We ran Stillinger-Weber (force field) on CdZn3SeTe3 (Amm2) and found that its volume of the conventional unit cell (16 atoms) is 450.3 Å³ and its volume per atom is 28.14 Å³.
When LiClO4 (Pnma) is calculated with SCAN, the volume of the conventional unit cell is 279.1 Å³ and the number of atoms in the cell is 24.